Simulation summary

With HISS, we obtain for CuAl2 [No. 139] a unit cell volume (6 atoms) of 86.79 Å³.
With r2SCAN, we obtain for GeRu2O6 [No. 162] a unit cell volume (9 atoms) of 88.10 Å³.
Calculations on Li6FeCl8 Suzuki phase with PBE yield a unit cell volume (60 atoms) of 1097 Å³.
Calculations on TiS [P-6m2] with r2SCAN yield a unit cell volume of 29.73 Å³ and a number of atoms in the cell of 2.
Calculations on TiNbC [P3m1] with PBE yield a unit cell volume (3 atoms) of 40.72 Å³.
With r2SCAN+U, we obtain for LiFeF4 [No. 30] a unit cell volume (12 atoms) of 128.2 Å³.
With r2SCAN, we obtain for TaCoPtZn [No. 216] a unit cell volume of 231.5 Å³, a number of formula units Z of 4 and a volume per atom of 14.47 Å³.
Calculations on beta-HgS with LDA+SOC yield a unit cell volume of 194.2 Å³ and a number of atoms in the cell of 8.
With r2SCAN, we obtain for ZrIrB4 [No. 65] a unit cell volume of 232.3 Å³, a number of formula units Z of 4 and a volume per atom of 9.680 Å³.
With HSE06, we obtain for Ba3SrAg4Se6 [Cm] a unit cell volume of 784.4 Å³, a number of formula units Z of 2 and a volume per atom of 28.01 Å³.
With PBEsol, we obtain for Au2C [No. 194] a unit cell volume of 84.41 Å³ and a number of formula units Z of 2.
Calculations on TiV3Rh4 [I4/mmm] with r2SCAN yield a unit cell volume of 220.3 Å³, a number of formula units Z of 2 and a volume per atom of 13.77 Å³.
Calculations on HfTa3C4 [No. 123] with PBEsol yield a unit cell volume (8 atoms) of 89.71 Å³.
With r2SCAN, we obtain for LiBe2AlO4 [No. 166] a unit cell volume (hexagonal axes) of 179.3 Å³ and a number of formula units Z of 3.
With HSE06, we obtain for VMo2S4 [C2/m] (remark: not the ground state) a unit cell volume of 231.2 Å³, a number of atoms in the cell of 14 and a volume per atom of 16.52 Å³.
With rev-vdW-DF2, we obtain for KOH [No. 14] a unit cell volume (Z = 4) of 163.7 Å³.
With PBEsol, we obtain for Pb3Zr2HfO9 [No. 6] a unit cell volume of 215.0 Å³ and a number of atoms in the cell of 15.
Calculations on GaAl5As3P3 [No. 25] with PET-OMat-S (machine-learned potential) yield a unit cell volume (Z = 1) of 266.0 Å³ and a volume per atom of 22.17 Å³.
With r2SCAN, we obtain for MnOs [No. 221] a unit cell volume (2 atoms) of 26.90 Å³.
Calculations on NaMgSn [No. 44] with r2SCAN yield a unit cell volume of 317.9 Å³ and a number of atoms in the cell of 12.
Calculations on Ca3LaBi2 [No. 107] with r2SCAN+rVV10 yield a unit cell volume (12 atoms) of 395.3 Å³ and a volume per atom of 32.94 Å³.
With PET-MAD-S 1.6 (machine-learned potential), we obtain for Li4AuNI2 [Immm] a unit cell volume of 341.7 Å³ and a number of formula units Z of 2.
Calculations on CuAlTeSe [No. 24] with r2SCAN+D4 yield a unit cell volume of 386.4 Å³ and a number of atoms in the cell of 16.
Calculations on TiBe2C2 [No. 164] with optB86b-vdW yield a unit cell volume (5 atoms) of 40.55 Å³.